Calculated properties

formula; space group; functional; hole mass (harmonic mean over directions) [m_e]; energy of mixing from CdZn5O6 and CdMg5O6 in the Cm structure [meV/atom]
Zn₄MgCdO₆; No. 8; DFT-r2SCAN; 0.704; -0.751